DFT results

Within DFT (PBEsol), trigonal PtTeSe (space group P3m1) is found to have a maximum-to-minimum directional resistivity ratio of 1.24, a phonon contribution to the resistivity at T = 300 K along the best-conducting axis of 20.97 μΩ-cm and a 300 K nanowire resistivity for a square cross section 8 nm on a side of 46.5 μΩ-cm. BaNi2Si (space group Pmmn) was studied in DFT (PBEsol), where its maximum-to-minimum directional resistivity ratio equals 9.67, its phonon contribution to the resistivity at T = 300 K along the best-conducting axis equals 12.96 μΩ-cm, its 300 K nanowire resistivity for a square cross section 8 nm on a side equals 20.5 μΩ-cm, its Drude relaxation time at 300 K equals 18.5 fs, its plasma frequency (PBEsol) equals 3.60 eV and its phonon-limited electrical resistivity at 77 K from the Ziman formula equals 3.40 μΩ-cm. Within DFT (PBEsol), trigonal Ti4In2ON (space group P-3m1) is found to have a maximum-to-minimum directional resistivity ratio of 1.76, a phonon contribution to the resistivity at T = 300 K along the best-conducting axis of 58.10 μΩ-cm, a 300 K nanowire resistivity for a square cross section 8 nm on a side of 73.8 μΩ-cm, a Drude relaxation time at 300 K of 7.9 fs, a plasma frequency (PBEsol) of 3.02 eV and a phonon-limited electrical resistivity at 77 K from the Ziman formula of 7.32 μΩ-cm.